With a dielectric-dependent hybrid + SOC, we obtain for the interface of KNbO3 with KxAg1−xNbO3 (x = 0.5), coherently strained to (001)-oriented AgTaO3 a valence band offset of KNbO3 with respect to K0.5Ag0.5NbO3 of -0.405 eV, a calculated energy gap of KNbO3 of 2.962 eV and a calculated energy gap of K0.5Ag0.5NbO3 of 2.677 eV.

Calculations on the interface of InxAl1−xP (x = 0.5) with In0.0625Al0.9375As0.9375P0.0625, coherently strained to (110)-oriented GaAs with HSE06 + SOC yield a valence band offset of In0.5Al0.5P with respect to In0.0625Al0.9375As0.9375P0.0625 of -0.251 eV, a calculated energy gap of In0.5Al0.5P of 2.168 eV and a calculated energy gap of In0.0625Al0.9375As0.9375P0.0625 of 1.912 eV.

With a dielectric-dependent hybrid + SOC, we obtain for the interface of PbTiO3 with NaNbxSb1−xO3 (x = 0.25), coherently strained to (001)-oriented NaNb0.25Sb0.75O3 a valence band offset of PbTiO3 with respect to NaNb0.25Sb0.75O3 of 2.103 eV, a calculated energy gap of PbTiO3 of 2.259 eV and a calculated energy gap of NaNb0.25Sb0.75O3 of 4.667 eV.

With a dielectric-dependent hybrid + SOC, we obtain for the interface of β-(AlxGa1−x)2O3 (x = 0.25) with β-AlGaO3, coherently strained to (010)-oriented β-Al0.5Ga1.5O3 (remark: this method failed a lab check: barrier for holes) a valence band offset of β-Al0.5Ga1.5O3 with respect to β-AlGaO3 of 0.061 eV.

Calculations on the interface of CaxPb1−xSnO3 (x = 0.5) with Ba0.5Ca0.5Hf0.5Ti0.5O3, coherently strained to (001)-oriented Ba0.5Ca0.5Hf0.5Ti0.5O3 with a dielectric-dependent hybrid + SOC yield a valence band offset of Ca0.5Pb0.5SnO3 with respect to Ba0.5Ca0.5Hf0.5Ti0.5O3 of 0.987 eV, a calculated energy gap of Ca0.5Pb0.5SnO3 of 3.377 eV and a calculated energy gap of Ba0.5Ca0.5Hf0.5Ti0.5O3 of 4.558 eV.

Calculations on the interface of GaSb with ZnTe, coherently strained to (110)-oriented GaSb with HSE06 + SOC yield a valence band offset of GaSb with respect to ZnTe of 0.782 eV, a calculated energy gap of GaSb of 0.593 eV and a calculated energy gap of ZnTe of 1.95 eV. In experiments on the interface of GaSb with ZnTe, the valence band offset is 0.34 eV (GaSb's edge is the higher, (110) face, crystalline ZnTe on GaSb(110), photoemission).

With HSE06 + SOC, we obtain for the interface of In0.0625Al0.875Ga0.0625N with AlxGa1−xN (x = 0.4375), coherently strained to (0001)-oriented AlN (remark: this method failed a lab check: barrier for holes) a valence band offset of In0.0625Al0.875Ga0.0625N with respect to Al0.4375Ga0.5625N of -0.234 eV.

With a dielectric-dependent hybrid + SOC, we obtain for the interface of β-(AlxGa1−x)2O3 (x = 0.375) with β-Ga2O3, coherently strained to (−201)-oriented β-Ga2O3 (remark: this method failed a lab check: barrier for holes) a valence band offset of β-Al0.75Ga1.25O3 with respect to β-Ga2O3 of -0.087 eV.

With a dielectric-dependent hybrid + SOC, we obtain for β-AlIn0.25Ga0.75O3/β-Al0.75Ga1.25O3 on β-AlIn0.25Ga0.75O3(−201) (remark: this method failed a lab check: barrier for holes) a valence band offset of β-AlIn0.25Ga0.75O3 with respect to β-Al0.75Ga1.25O3 of 0.076 eV.

With HSE06 + SOC, we obtain for the interface of ZnxCd1−xS (x = 0.4375) with GaAs, coherently strained to (110)-oriented Ge a valence band offset of Zn0.4375Cd0.5625S with respect to GaAs of -1.520 eV, a calculated energy gap of Zn0.4375Cd0.5625S of 2.505 eV and a calculated energy gap of GaAs of 1.306 eV.

With HSE06 + SOC, we obtain for the interface of CdS1−xTex (x = 0.5) with GaSb, coherently strained to (110)-oriented AlSb a valence band offset of CdS0.5Te0.5 with respect to GaSb of -1.157 eV, a calculated energy gap of CdS0.5Te0.5 of 1.343 eV and a calculated energy gap of GaSb of 0.441 eV.

Calculations on the interface of AlxGa1−xN (x = 0.375) with In0.25Al0.4375Ga0.3125N, coherently strained to (10−10)-oriented GaN with HSE06 + SOC (remark: this method failed a lab check: barrier for holes) yield a valence band offset of Al0.375Ga0.625N with respect to In0.25Al0.4375Ga0.3125N of -0.316 eV.

With a dielectric-dependent hybrid + SOC, we obtain for the interface of KxAg1−xTaO3 (x = 0.5) with CaxPb1−xTiO3 (x = 0.5), coherently strained to (001)-oriented SrTiO3 a valence band offset of K0.5Ag0.5TaO3 with respect to Ca0.5Pb0.5TiO3 of -1.11 eV, a calculated energy gap of K0.5Ag0.5TaO3 of 3.50 eV and a calculated energy gap of Ca0.5Pb0.5TiO3 of 2.26 eV.

With HSE06 + SOC, we obtain for the interface of CdS1−xTex (x = 0.25) with AlAs1−xSbx (x = 0.8125), coherently strained to (110)-oriented AlAs0.1875Sb0.8125 a valence band offset of CdS0.75Te0.25 with respect to AlAs0.1875Sb0.8125 of -1.009 eV, a calculated energy gap of CdS0.75Te0.25 of 1.394 eV and a calculated energy gap of AlAs0.1875Sb0.8125 of 1.495 eV.

With a dielectric-dependent hybrid + SOC, we obtain for the interface of YInO3 with BaxPb1−xSnO3 (x = 0.5), coherently strained to (001)-oriented Ba0.5Pb0.5SnO3 a valence band offset of YInO3 with respect to Ba0.5Pb0.5SnO3 of 0.067 eV, a calculated energy gap of YInO3 of 4.641 eV and a calculated energy gap of Ba0.5Pb0.5SnO3 of 3.025 eV.